crystal  space group  theory  remark  unit cell volume [Å³]  number of atoms in the cell  volume per atom [Å³]
tetragonal As1 Ba1 Mn1  P4/nmm, #129  SevenNet-0 (machine-learned potential)  doubtful: it relaxed to a cell whose proportions differ from the given one's by over 8%  185.1  6  30.86